{"formula": "tetragonal RuPdGa2", "sg": "P4/mmm", "xc": "r²SCAN", "n(Ga 4p) per atom summed over filled states": 2.0, "DOS-weighted average of E − EF over occupied Ga 4p states [eV]": -4.74}
{"formula": "rhombohedral V3W3Al2", "sg": "R32", "xc": "r²SCAN", "Re(ε) at 633 nm": 3.0, "imaginary permittivity ε″ at 633 nm": 31}